Simulation summary

With r2SCAN, we obtain for Y₄AuSeS₂ in No. 10 a volume of the unit cell of 184.6 Å³ and a number of atoms in the cell of 8.

Calculations on AgSnSbTe₃ in No. 44 with r²SCAN+rVV10 yield a cell volume V (12 atoms) of 348.1 Å³ and a volume per atom of 29.01 Å³.

Calculations on dicobalt silicide in No. 194 with r2SCAN yield a cell volume V of 62.04 Å³ and a number of atoms in the cell of 6.

With RPBE, we obtain for tetragonal barium tungsten oxide a unit cell volume of 439.0 Å³ and a number of atoms in the cell of 24.

With HSE06, we obtain for CaAuZn₃ in No. 107 a cell volume V (10 atoms) of 199.7 Å³.

With r²SCAN+U, we obtain for BaNi₄O₈ in No. 166 a unit cell volume (hexagonal axes, 39 atoms) of 532.4 Å³.

Calculations on ordered GaSe₀.₅S₀.₅ in No. 160 with rev-vdW-DF2 yield a conventional cell volume (hexagonal axes, 12 atoms) of 280.1 Å³.

Calculations on Cu₂InGaSeS₃ in No. 8 with HSE06 yield a unit-cell volume of 335.0 Å³ and a number of formula units Z of 2.

Calculations on Ru₆MoSi₆ in No. 191 with PBE yield a cell volume (Z = 1) of 185.7 Å³.

Calculations on Mn₂FeSn in No. 123 with r2SCAN yield a cell volume (Z = 1) of 61.24 Å³.

With MACE-MPA-0 (machine-learned potential), we obtain for SiGe₃O₈ in No. 1 a unit cell volume of 230.2 Å³ and a number of formula units Z of 1.

With PBE, we obtain for AuCu₃OS in No. 160 (remark: doubtful) a unit cell volume (hexagonal axes) of 316.5 Å³ and a number of formula units Z of 3.